Q: What does r2SCAN with HSE06 band edges give for a Li antisite on the Ga site (LiGa) in GaLiO₆Si₂ clinopyroxene in C2/c (in the growth environment that most promotes this defect) (remark: The perfect crystal gains by a distortion that a defect or a carrier set off in another calculation, so it is probably unstable at 0 K, and these numbers are for the undistorted form)?
A: The formation energy with Fermi level at valence band top (charge +1) is 4.65 eV, the formation energy with Fermi level at valence band top (charge -1) is 5.59 eV and the formation energy with Fermi level at valence band top (charge -2) is 7.63 eV.

Task: estimate the r2SCAN+rVV10 with HSE06 band edges result for a Te antisite on the Zn site (TeZn) in ordered Cd₀.₅Zn₀.₅Te in I-42d (in the growth environment that most promotes this defect).
Answer: formation energy with Fermi level at valence band top (charge +2) 1.04 eV, formation energy with Fermi level at valence band top (charge +1) 1.18 eV, formation energy with Fermi level at valence band top (charge 0) 1.69 eV, formation energy with Fermi level at valence band top (charge -1) 3.02 eV and formation energy with Fermi level at valence band top (charge -2) 4.43 eV

Q: What does r2SCAN with HSE06 band edges give for interstitial H in LaSbO4 in P21/c (in the growth that favours it most) (remark: further charges may be stable)?
A: The formation energy with Fermi level at valence band top (charge +1) is -2.40 eV and the formation energy with Fermi level at valence band top (charge -1) is 5.01 eV.

Q: What does r2SCAN+rVV10 with HSE06 band edges give for Cr on Sb's site in BiSb3Se6 in P21/m (site 2e at 0.35 0.25 0.93, in the growth that favours it most) (remark: further charges may be stable)?
A: The formation energy with Fermi level at valence band top (charge +2) is 0.55 eV, the formation energy with Fermi level at valence band top (charge 0) is 0.20 eV and the formation energy with Fermi level at valence band top (charge -1) is 1.14 eV.